[GGA-PBE] GaN2Y in P-4m2, #115: orientationally averaged effective hole mass (harmonic average) = 1.361 m0